Computed values

## pyrochlore Er2Sn2O7
a search for surface states (r2SCAN) results
remark: a learned potential puts a cut that couldn't be used 0.39 J/m² lower; 4f levels left out
computed in-gap extent of unoccupied surface states below the bulk CBM: 0.77 eV
computed extension of filled surface states into the gap from the valence band edge: 1.25 eV
computed part of the energy gap Eg taken up by surface states: 2.03 eV

## Ti4As2O11 (No. 15)
a search for surface states (r2SCAN) results
computed in-gap extent of unoccupied surface states below the bulk CBM: 0.00 eV
computed extension of filled surface states into the gap from the valence band edge: 0.45 eV
computed part of the energy gap Eg taken up by surface states: 0.46 eV